DFT results

Fr2PdPtH4 [Amm2] by r2SCAN → highest zone-centre vibration of the computed cell 1953 cm⁻¹, energy of mixing from FrPdH2 and FrPtH2 in the Cmcm structure -26.11 meV/atom